crystal & symmetry & functional & Cu EFG Vzz [10²¹ V/m²] & asymmetry parameter of the electric field gradient at the copper site & zero-field ⁶³Cu NQR line frequency [MHz] & quadrupolar coupling constant CQ of copper-63 [MHz] \\
\hline
CuY₃O₆ & P-1 & r²SCAN+rVV10 & -12.54 & 0.16 & 33.48 & 66.68 \\